Calculated properties

Within DFT (r2SCAN), Sr$_2$Pd$_3$Zn [P6$_3$/mmc] is found to have a principal component of the electric field gradient at the strontium site of -0.44 ×10²¹ V/m², a strontium electric field gradient (EFG) asymmetry parameter of 0.00, an unsigned quadrupole coupling constant (QCC) of Sr of 3.25 MHz, a Sr NQR frequency ν$_{NQR}$ (highest line) of 0.542 MHz, a principal component of the electric field gradient at the palladium site of -11.1 ×10²¹ V/m² and a palladium electric field gradient (EFG) asymmetry parameter of 0.39.